zinc-blende cadmium selenide in F-43m, cubic, point defect v_Cd, under the most favorable growth conditions for the defect | r2SCAN+rVV10 with HSE06 band edges | formation energy in the +2 charge state with the Fermi level at the valence band maximum: 1.42 eV | formation energy in the -1 charge state with the Fermi level at the valence band maximum: 2.44 eV | formation energy in the -2 charge state with the Fermi level at the valence band maximum: 3.42 eV
palladium sulfate in C2/c, monoclinic, point defect Cu_i, under the most favorable growth conditions for the defect | r2SCAN with HSE06 band edges (remark: further charges may be stable) | formation energy in the +1 charge state with the Fermi level at the valence band maximum: 0.22 eV | formation energy in the 0 charge state with the Fermi level at the valence band maximum: 2.10 eV